{"formula": "Mo2Se3Te", "sg": "#156", "xc": "PBE+D3(BJ)", "cell volume [Å³]": 124.6, "number of formula units Z": 1, "volume per atom [Å³]": 20.77}
{"formula": "defect chalcopyrite ZnGa2S4", "sg": "I-4", "xc": "vdW-DF3-opt2", "volume of the conventional unit cell (Z = 2) [Å³]": 290.2, "volume per atom [Å³]": 20.73}
{"formula": "CdMgS2", "sg": "#160", "xc": "PBE+D4", "volume of the conventional unit cell (hexagonal axes) [Å³]": 284.4, "number of formula units Z": 3}
{"formula": "TaCoIr2", "sg": "I-4m2", "xc": "DFT-HSE06", "volume of the unit cell [Å³]": 110.8, "number of formula units Z": 2, "volume per atom [Å³]": 13.85}
{"formula": "antifluorite magnesium germanide", "sg": "#225", "xc": "DFT-r2SCAN", "unit cell volume [Å³]": 258.1, "number of atoms in the cell": 12, "volume per atom [Å³]": 21.51}
{"formula": "CdSbAs", "sg": "#156", "xc": "MS0", "volume of the conventional unit cell [Å³]": 72.76, "number of formula units Z": 1}
{"formula": "MoCdInF6", "sg": "#149", "xc": "DFT-HSE06", "cell volume (9 atoms) [Å³]": 171.3}
{"formula": "Tl3Cd2Cl7", "sg": "#139", "xc": "DFT-PBEsol", "volume of the unit cell [Å³]": 674.9, "number of atoms in the cell": 24}
{"formula": "Ni20B6Sn3", "sg": "#225", "xc": "DFT-r2SCAN", "unit cell volume (116 atoms) [Å³]": 1186, "volume per atom [Å³]": 10.22}
{"formula": "Nd5SnTe5", "sg": "#12", "xc": "r2SCAN+rVV10", "volume of the unit cell (22 atoms) [Å³]": 759.9}
{"formula": "Pt4Zn3Al", "sg": "I4/mmm", "xc": "DFT-r2SCAN", "unit cell volume [Å³]": 227.0, "number of formula units Z": 2}
{"formula": "Cu3Zn", "sg": "#187", "xc": "rMS-RPBEl", "volume of the unit cell [Å³]": 48.20, "number of atoms in the cell": 4}
{"formula": "boron phosphide", "sg": "#194", "xc": "GFN1-xTB (tight binding)", "volume of the unit cell (Z = 2) [Å³]": 68.01, "volume per atom [Å³]": 17.00}
{"formula": "Nb3Mo2Ru", "sg": "#65", "xc": "DFT-r2SCAN", "volume of the conventional unit cell [Å³]": 392.9, "number of formula units Z": 4}
{"formula": "NiZn", "sg": "#65", "xc": "DFT-r2SCAN", "volume of the unit cell (Z = 10) [Å³]": 232.0}
{"formula": "TaNbO5", "sg": "#62", "xc": "r2SCAN+rVV10", "conventional cell volume [Å³]": 497.0, "number of formula units Z": 4}